[PBEsol] Nd2PtCu in #38 (remark: another spin order may be lower): net magnetic moment = 7.59 μB per formula unit
[r2SCAN+rVV10] 3R-AgRhO2: total spin moment = 0.00 μB per formula unit
[PBE] Pt4Al in #87: total magnetic moment per formula unit = 0.00 Bohr magnetons
[r²SCAN] Tl3Mn3VS8 in #166: total spin moment per formula unit = 13.00 μB